DFT results

Mo4Fe25 in I-43m by r²SCAN+SOC -> total spin magnetisation (μ₀M_spin) 1.99 T
Bi4MgO8 in P-1, electrons in the conduction band by r²SCAN+SOC (remark: The undoped crystal's own electrons and holes change the coefficient by 10 μV/K or more up to 10¹⁸ per cm³ at 900 K, and the second set's often at heavier doping and lower temperature too. Those values hang on the gap, and on giving electrons and holes the same relaxation time. r2SCAN usually makes a gap too narrow. HSE06 gives these bands a gap of 1.68 eV) -> maximum power factor divided by relaxation time at 300 K 8.8 ×10¹⁰ W/(m K² s), maximum power factor divided by relaxation time at 600 K 20 ×10¹⁰ W/(m K² s), maximum power factor divided by relaxation time at 900 K 28 ×10¹⁰ W/(m K² s)
CsSr2O6I in R-3 by DFT-PBEsol -> ε(0) 9
Pd2TeSe3 in C2/m by DFT-HSE06 -> calculated Eg (monolayer) 0.66 eV
T2-MgAl2C2, vanadium atom occupying a magnesium lattice site, growth conditions most conducive to defect formation by r²SCAN with HSE06 band edges -> energy of defect formation with the Fermi level at the gap centre 1.33 eV
Nb5Si3 (pentaniobium trisilicide) in I4/mcm, calculated at 300 K by DFT-r2SCAN -> median heat-carrier MFP 65 nm, thermal-conductivity-weighted median phonon group velocity 3.7 km/s, κ-weighted median phonon relaxation time 18 ps
anti-Ruddlesden-Popper Ca4Sb2O, missing antimony atom, growth conditions most conducive to defect formation by r²SCAN+rVV10 with HSE06 band edges (remark: further charges may be stable) -> formation energy E_f of the defect with charge +3 for a Fermi level at the top of the valence band -0.75 eV, formation energy E_f of the defect with charge +2 for a Fermi level at the top of the valence band -0.93 eV, formation energy E_f of the defect with charge +1 for a Fermi level at the top of the valence band -0.34 eV, formation energy E_f of the defect with charge 0 for a Fermi level at the top of the valence band 1.19 eV
AlRu2O6 in P321 by DFT-r2SCAN -> bulk-to-shear modulus ratio 1.85, longitudinal sound velocity 8.34 km/s, transverse sound velocity 4.68 km/s, vm 5.20 km/s, characteristic Debye temperature Θ 724 K, minimum lattice thermal conductivity κ_min 2.1 W m⁻¹ K⁻¹